r2SCAN meta-GGA run on trigonal Rb3LaSb2O8 (space group No. 164) finished: field gradient Vzz (La) = -3.39 ×10²¹ V/m², field gradient's asymmetry (La) = 0.00, quadrupole coupling size (La) = 16.9 MHz, highest NQR line (La) = 3.62 MHz, field gradient Vzz (Sb) = -13.0 ×10²¹ V/m², field gradient's asymmetry (Sb) = 0.00
r2SCAN+rVV10 run on Y4BiTeSe2 (space group P2/m) finished: field gradient Vzz (Bi) = -1.91 ×10²¹ V/m², field gradient's asymmetry (Bi) = 0.90, quadrupole coupling size (Bi) = 19.5 MHz, highest NQR line (Bi) = 3.03 MHz, field gradient Vzz (Te) = 5.58 ×10²¹ V/m², field gradient's asymmetry (Te) = 0.31
r2SCAN meta-GGA run on hexagonal MgPtZn (space group No. 189) finished: field gradient Vzz (Mg) = 0.83 ×10²¹ V/m², field gradient's asymmetry (Mg) = 0.08, quadrupole coupling size (Mg) = 3.97 MHz, highest NQR line (Mg) = 1.19 MHz, field gradient Vzz (Zn) = -2.83 ×10²¹ V/m², field gradient's asymmetry (Zn) = 0.21
r2SCAN+U run on SrGaUO5 (space group C2/c) finished: field gradient Vzz (Sr) = 12.8 ×10²¹ V/m², field gradient's asymmetry (Sr) = 0.36, quadrupole coupling size (Sr) = 94.7 MHz, highest NQR line (Sr) = 15.6 MHz, field gradient Vzz (Ga) = 3.02 ×10²¹ V/m², field gradient's asymmetry (Ga) = 0.40
r2SCAN meta-GGA run on tetragonal ZrCuGeAs (space group No. 129) finished: field gradient Vzz (Zr) = -0.11 ×10²¹ V/m², field gradient's asymmetry (Zr) = 0.00, quadrupole coupling size (Zr) = 0.466 MHz, highest NQR line (Zr) = 0.140 MHz, field gradient Vzz (Cu) = 0.77 ×10²¹ V/m², field gradient's asymmetry (Cu) = 0.00
r2SCAN+rVV10 run on monoclinic LiCeBr5 (space group No. 15) finished: field gradient Vzz (Li) = -0.056 ×10²¹ V/m², field gradient's asymmetry (Li) = 0.23, quadrupole coupling size (Li) = 0.054 MHz, highest NQR line (Li) = 0.027 MHz, field gradient Vzz (Ce) = 11.7 ×10²¹ V/m², field gradient's asymmetry (Ce) = 0.32
r2SCAN meta-GGA run on monoclinic Pt3In2Ga2 (space group No. 12) finished: field gradient Vzz (In) = -7.48 ×10²¹ V/m², field gradient's asymmetry (In) = 0.79, quadrupole coupling size (In) = 140 MHz, highest NQR line (In) = 22.1 MHz, field gradient Vzz (Ga) = -6.67 ×10²¹ V/m², field gradient's asymmetry (Ga) = 0.61
r2SCAN meta-GGA run on orthorhombic MoFeB2 (space group No. 38) finished: field gradient Vzz (Mo) = -3.40 ×10²¹ V/m², field gradient's asymmetry (Mo) = 0.20, quadrupole coupling size (Mo) = 1.81 MHz, highest NQR line (Mo) = 0.539 MHz, field gradient Vzz (Fe) = -1.47 ×10²¹ V/m², field gradient's asymmetry (Fe) = 0.24
r2SCAN meta-GGA run on tetragonal La2TlGe2 (space group No. 127) finished: field gradient Vzz (La) = 11.3 ×10²¹ V/m², field gradient's asymmetry (La) = 0.38, quadrupole coupling size (La) = 56.4 MHz, highest NQR line (La) = 11.9 MHz, field gradient Vzz (Tl) = -21.0 ×10²¹ V/m², field gradient's asymmetry (Tl) = 0.00
r2SCAN meta-GGA run on triclinic V2Ni8Pd (space group No. 2) finished: field gradient Vzz (V) = -0.64 ×10²¹ V/m², field gradient's asymmetry (V) = 0.46, quadrupole coupling size (V) = 0.802 MHz, highest NQR line (V) = 0.168 MHz, field gradient Vzz (Pd) = 7.05 ×10²¹ V/m², field gradient's asymmetry (Pd) = 0.45
r2SCAN meta-GGA run on YScPt2 (space group P4/mmm) finished: field gradient Vzz (Y) = -2.83 ×10²¹ V/m², field gradient's asymmetry (Y) = 0.00, field gradient Vzz (Sc) = 0.85 ×10²¹ V/m², field gradient's asymmetry (Sc) = 0.00, quadrupole coupling size (Sc) = 4.50 MHz, highest NQR line (Sc) = 0.965 MHz
r2SCAN meta-GGA run on cubic ScCu4Zn (space group No. 216) finished: field gradient Vzz (Sc) = 0.00 ×10²¹ V/m², field gradient Vzz (Cu) = -5.94 ×10²¹ V/m², field gradient's asymmetry (Cu) = 0.00, quadrupole coupling size (Cu) = 31.6 MHz, highest NQR line (Cu) = 15.8 MHz, field gradient Vzz (Zn) = 0.00 ×10²¹ V/m²
r2SCAN+rVV10 run on hexagonal CaAgBi (space group No. 186) finished: field gradient Vzz (Bi) = 2.91 ×10²¹ V/m², field gradient's asymmetry (Bi) = 0.00, quadrupole coupling size (Bi) = 29.7 MHz, highest NQR line (Bi) = 4.96 MHz
r2SCAN+U+rVV10 run on trigonal KNiRuCl6 (space group No. 149) finished: field gradient Vzz (Cl) = -14.0 ×10²¹ V/m², field gradient's asymmetry (Cl) = 0.84, quadrupole coupling size (Cl) = 27.7 MHz, highest NQR line (Cl) = 15.4 MHz
r2SCAN meta-GGA run on CaMgCu (space group Cmcm) finished: field gradient Vzz (Ca) = -1.10 ×10²¹ V/m², field gradient's asymmetry (Ca) = 0.77, quadrupole coupling size (Ca) = 1.08 MHz, highest NQR line (Ca) = 0.218 MHz, field gradient Vzz (Mg) = 1.50 ×10²¹ V/m², field gradient's asymmetry (Mg) = 0.09
r2SCAN meta-GGA run on Y3AgAl3Sn2 (space group P-62m) finished: field gradient Vzz (Y) = 1.56 ×10²¹ V/m², field gradient's asymmetry (Y) = 0.92, field gradient Vzz (Ag) = -4.55 ×10²¹ V/m², field gradient's asymmetry (Ag) = 0.00, field gradient Vzz (Al) = 0.98 ×10²¹ V/m², field gradient's asymmetry (Al) = 0.79